First-principles data

Formula & Symmetry & Functional & Cell volume V [Å³] & Number of atoms in the cell \\
\hline
B$_{4}$ReW & Pmm2, No. 25 & DFT (r2SCAN) & 55.86 & 6 \\